Computed values

| formula | space group | method | result |
|---|---|---|---|
| MnPd$_2$Sb | Pm$\bar{3}$m, No. 221 | PBE | volume of the unit cell 275.1 Å³; number of formula units Z 4 |
| In$_2$CS | P$\bar{4}$m2, No. 115 | r2SCAN | conventional cell volume (4 atoms) 83.10 Å³ |
| Na2Zn3SiAs4 | Pm | r2SCAN | cell volume V 211.7 Å³; number of atoms in the cell 10 |
| LuCuGe | P63/mmc | HSE12s+SOC | volume of the unit cell (6 atoms) 110.6 Å³; volume per atom 18.44 Å³ |
| EuTiGe$_2$ | Cmmm, No. 65 | PBE+U | unit-cell volume (Z = 12) 1061 Å³ |
| Gd$_6$Ag$_{23}$Ge | Fm$\bar{3}$m, No. 225 | PBE+U | volume of the unit cell 2492 Å³; number of atoms in the cell 120; volume per atom 20.77 Å³ |
| TaRh$_2$ | Pnma, No. 62 | r2SCAN | unit cell volume 181.3 Å³; number of formula units Z 4; volume per atom 15.11 Å³ |
| Cu3Au-type Sc$_3$In | - | LDA | unit cell volume 84.71 Å³; number of formula units Z 1 |